Simulation summary

| formula | space group | method | result |
|---|---|---|---|
| Ti5PdPt4 intermetallic | P4/mmm | r2SCAN meta-GGA | states at the Fermi level 0.62 per eV per atom |
| CoPt12In3 intermetallic | P4/mmm | r²SCAN with spin–orbit coupling | spin magnetisation 0.15 T |